intermetallic YTi2Pt9 [P4/mmm, tetragonal] by r²SCAN -> interband imaginary permittivity ε″ at 3 eV 30, interband imaginary permittivity ε″ at 5 eV 8.2
palladium tin arsenide (Pd8SnAs2) [C2/m, monoclinic] by r²SCAN -> interband imaginary permittivity ε″ at 0.5 eV 66, interband imaginary permittivity ε″ at 0.75 eV 36, interband imaginary permittivity ε″ at 1 eV 32, interband imaginary permittivity ε″ at 1.25 eV 26, interband imaginary permittivity ε″ at 1.5 eV 21, interband imaginary permittivity ε″ at 2 eV 17